Simulation summary

We ran DFT-PBE on CsReSe₄ [#141] and found that its unit-cell volume is 981.0 Å³ and its number of formula units Z is 4.
When LiAg₂SbSe₄ [#82] is calculated with r2SCAN+rVV10, the cell volume V (Z = 2) is 418.6 Å³ and the volume per atom is 26.16 Å³.